Crystal & Space group & Method & Result \\
\hline
ordered In$_{0.75}$Ga$_{0.25}$P & I$\bar{4}$2m & PET-OMat-S (machine-learned potential) & conventional cell volume (16 atoms) 398.8 Å³ \\
cubic HfO6Pb2Ru & Fm-3m & MACE-MPA-0 (machine-learned potential) & cell volume V 542.2 Å³; number of atoms in the cell 40 \\
TaNi$_2$ & Cmmm & r2SCAN & conventional cell volume (Z = 4) 154.4 Å³; volume per atom 12.87 Å³ \\
elpasolite Cs$_2$NaScBr$_6$ & - & r2SCAN+rVV10 & unit cell volume (40 atoms) 1322 Å³ \\
TaRh$_6$Sb & Fm$\bar{3}$m & r2SCAN & cell volume (32 atoms) 471.4 Å³ \\
Ni$_3$In$_2$Ga & P6/mmm & r2SCAN & volume of the unit cell 96.48 Å³; number of atoms in the cell 6; volume per atom 16.08 Å³ \\
SrAgTeI & P4/nmm & PBEsol & unit-cell volume (8 atoms) 243.2 Å³ \\
CuSnBi & Fddd & PBEsol & unit-cell volume 1054 Å³; number of atoms in the cell 48 \\